First-principles data

| Formula | Space group | Method | Result |
|---|---|---|---|
| SrAgScTe₃ | Cmcm | r²SCAN+rVV10 | single-crystal elastic constant C44 6.9 GPa; single-crystal elastic constant C55 23.9 GPa; single-crystal elastic constant C66 32.7 GPa |
| Sc₂RhPt₉ | P4/mmm | DFT (r2SCAN) | single-crystal elastic constant C11 318 GPa; single-crystal elastic constant C12 185 GPa; single-crystal elastic constant C13 183 GPa; single-crystal elastic constant C33 322 GPa; single-crystal elastic constant C44 109 GPa; single-crystal elastic constant C66 117 GPa |
| ScZrFeSi₂ | C2/m | DFT (r2SCAN) | single-crystal elastic constant C46 2.3 GPa |
| C₆H₁₁Cl₁₃N₂Zn₆ | C2 | r²SCAN+rVV10 | single-crystal elastic constant C44 5.2 GPa; single-crystal elastic constant C55 5.6 GPa; single-crystal elastic constant C66 5.6 GPa; single-crystal elastic constant C15 2.4 GPa; single-crystal elastic constant C25 -2.5 GPa; single-crystal elastic constant C35 -0.4 GPa |
| Sc₈Ag₂Zn | C2/m | DFT (r2SCAN) | single-crystal elastic constant C46 -1.1 GPa |
| Ba₂MgIn₂P₄ | C2/m | r²SCAN+rVV10 | single-crystal elastic constant C44 22.4 GPa; single-crystal elastic constant C55 25.7 GPa; single-crystal elastic constant C66 25.4 GPa; single-crystal elastic constant C15 -1.7 GPa; single-crystal elastic constant C25 3.7 GPa; single-crystal elastic constant C35 3.8 GPa |
| LuMoO₄ | C2/c | r²SCAN+U | single-crystal elastic constant C46 -7.5 GPa |
| Rb₄SnS₄ | P-43n | r²SCAN+rVV10 | single-crystal elastic constant C11 39.2 GPa; single-crystal elastic constant C12 14.5 GPa; single-crystal elastic constant C44 6.9 GPa |